Computed values

Sn2Ni4Sc3 (P-3m1); DFT-r2SCAN; Fermi-level DOS including spin-orbit effects: 0.65 per eV per atom
CrPtO2 (R-3m); r2SCAN+U; Fermi-level DOS including spin-orbit effects: 0.11 per eV per atom
Ga2IrRhY (I-4m2); DFT-r2SCAN; Fermi-level DOS including spin-orbit effects: 0.41 per eV per atom
Sn2Ag4Te5 (R-3m); r2SCAN+rVV10; Fermi-level DOS including spin-orbit effects: 0.45 per eV per atom
GaTiHfC (P-3m1); DFT-r2SCAN; Fermi-level DOS including spin-orbit effects: 0.29 per eV per atom
W2Nb3Ta3 (Pmmm); DFT-r2SCAN; Fermi-level DOS including spin-orbit effects: 1.10 per eV per atom; cohesive energy including spin-orbit coupling: 7.13 eV per atom
Ba4IrAg3 (Pm); DFT-r2SCAN; Fermi-level DOS including spin-orbit effects: 0.63 per eV per atom
WRh6Sb (P4/mmm); DFT-r2SCAN; Fermi-level DOS including spin-orbit effects: 0.45 per eV per atom
Nb6Ta3Ti (P21/m); DFT-r2SCAN; Fermi-level DOS including spin-orbit effects: 1.37 per eV per atom; cohesive energy including spin-orbit coupling: 6.51 eV per atom
PtSr2P3 (Fmmm); DFT-r2SCAN; Fermi-level DOS including spin-orbit effects: 0.33 per eV per atom
Sn4Cu2Sr3 (C2/m); DFT-r2SCAN; Fermi-level DOS including spin-orbit effects: 0.47 per eV per atom
kappa-Mo4Hf9S; DFT-r2SCAN; Fermi-level DOS including spin-orbit effects: 0.73 per eV per atom
Sr3Ni6Sb4P2 (Immm); DFT-r2SCAN; Fermi-level DOS including spin-orbit effects: 0.63 per eV per atom
NpPb2K3Te6 (C2/m); r2SCAN+rVV10; Fermi-level DOS including spin-orbit effects: 0.44 per eV per atom
MnCrHf (Imma); DFT-r2SCAN; Fermi-level DOS including spin-orbit effects: 0.77 per eV per atom; cohesive energy including spin-orbit coupling: 4.31 eV per atom
Au3Cu2Pd3 (Pmmm); DFT-r2SCAN; Fermi-level DOS including spin-orbit effects: 0.37 per eV per atom